Calculated properties

La2Au3Al6 [No. 189] / r²SCAN / avg. Bader charge (La) 1.60 e / avg. Bader charge (Au) -3.02 e / avg. Bader charge (Al) 0.98 e
C12H16INO2S [P21] / r2SCAN+rVV10 / mean atomic volume 10 A^3/atom
Tl3SmBi2S6 [C2/m] / r2SCAN+rVV10 / CBM effective mass 0.27 m_e
CaN6 [P21/m] / PET-OMat-S (machine-learned potential) / mean atomic volume 15 A^3/atom
Sc6In2CO [Fm-3m] / r²SCAN / EFG V_zz (Sc) -5.95 ×10²¹ V/m² / scandium electric field gradient (EFG) asymmetry parameter 0.00 / Sc quadrupolar coupling constant C_Q (absolute value) 31.7 MHz / highest Sc NQR frequency 6.79 MHz / EFG V_zz (In) 0.00 ×10²¹ V/m² / EFG V_zz (C) 0.00 ×10²¹ V/m²
Ca4InO5 [I4/m], (310) surface, ending in Ca4InO5 over Ca4InO5 / r²SCAN / workfunction 2.3 eV
CaAg8Zn2 [No. 12] / r²SCAN / N(E_F) 0.25 per eV per atom
Fe2CoPt8 [C2/m] / r²SCAN / ħω_p 3.79 eV / v_F,rms 3.38 ×10⁵ m/s / figure of merit ρ_0λ 14.3 ×10⁻¹⁶ Ω m² / min. plasma freq. 3.54 eV / maximum plasma frequency 3.98 eV / best-axis ρλ 12.6 ×10⁻¹⁶ Ω m²